Simulation summary

Q: What does r2SCAN+D3(BJ) give for NbSn2S6 (C2/m)?
A: The conventional cell volume (Z = 2) is 400.4 Å³.

Q: What does optB86b-vdW give for ordered GeS0.5SeTe0.5 (#156)?
A: The cell volume V (6 atoms) is 140.1 Å³ and the volume per atom is 23.35 Å³.

Q: What does DFT (PBEsol) give for NbTaAsP (#8)?
A: The volume of the conventional unit cell is 391.2 Å³, the number of formula units Z is 6 and the volume per atom is 16.30 Å³.

Q: What does DFT-LDA give for CuScF2Cl2 (P4mm)?
A: The unit cell volume (6 atoms) is 90.18 Å³.

Task: estimate the PBE+D3(BJ) result for Al4Te2SeS (#156).
Answer: volume of the conventional unit cell 212.2 Å³ and number of formula units Z 1

Task: estimate the DFT-LDA result for cubic Ag2O (#224).
Answer: unit-cell volume 100.3 Å³ and number of formula units Z 2

Task: estimate the CHGNet 0.3.0 (machine-learned potential) result for CSi4 (Imm2) (remark: doubtful: it relaxed to a cell whose proportions differ from the given one's by over 8%).
Answer: unit-cell volume 307.8 Å³ and number of atoms in the cell 20

Task: estimate the PET-OMat-S (machine-learned potential) result for MnAg2 (C2/m).
Answer: volume of the unit cell (12 atoms) 204.4 Å³